First-principles data

[DFT-PBEsol] zinc-blende AlP: unit cell volume = 163.4 Å³, number of atoms in the cell = 8
[DFT-r2SCAN] perovskite NaMgH₃: unit cell volume = 219.4 Å³, number of formula units Z = 4, volume per atom = 10.97 Å³
[DFT (LDA)] LiSrBi (space group P6₃/mmc, No. 194): unit-cell volume = 164.0 Å³, number of formula units Z = 2, volume per atom = 27.34 Å³
[DFT-r2SCAN] Ca₄MnO₅ (space group I4/m, No. 87): unit-cell volume = 263.0 Å³, number of formula units Z = 2
[DFT-r2SCAN] CdMnSeTe (space group Cm): volume of the unit cell (8 atoms) = 240.6 Å³
[DFT-PBEsol] Pb₂SeTe (space group P4mm, No. 99): unit cell volume = 125.1 Å³, number of formula units Z = 1
[PET-MAD-S 1.6+D3(BJ) (machine-learned potential)] K5NaS3 (space group P-62m): unit cell volume = 278.8 Å³, number of atoms in the cell = 9
[r2SCAN+rVV10] Ag₂PbCl₆ (space group C2/c, No. 15): unit cell volume = 915.1 Å³, number of atoms in the cell = 36, volume per atom = 25.42 Å³
[B1WC] Mg₂CdBN₃ (space group P6₃/mmc, No. 194): unit cell volume (Z = 2) = 189.3 Å³
[DFT-r2SCAN] Zr₃NiGa₂Al₃ (space group P6̄2m, No. 189): volume of the unit cell = 152.2 Å³, number of formula units Z = 1
[vdW-DF3-opt2] RbLaSTe (space group R3m, No. 160): conventional cell volume (hexagonal axes) = 416.5 Å³, number of formula units Z = 3
[CHGNet 0.3.0+D3(BJ) (machine-learned potential)] Rb2LiMoF6 (space group Fm-3m): cell volume V (40 atoms) = 609.2 Å³
[DFT-HSE06] Pb4Zr3TiO12 (space group I4mm): volume of the unit cell (40 atoms) = 566.4 Å³
[DFT-r2SCAN] Ru₃₄AlO₂ (space group R3̄m, No. 166): unit cell volume (hexagonal axes, Z = 3) = 1455 Å³
[DFT-r2SCAN] V5CrPd2 (space group P-4m2) (remark: doubtful: the cells may be in different spin or electronic states, so their differences needn't come from the stated change): unit cell volume (8 atoms) = 110.2 Å³
[DFT-PBEsol] BePbSn2Te4 (space group P2/m): conventional cell volume = 228.7 Å³, number of formula units Z = 1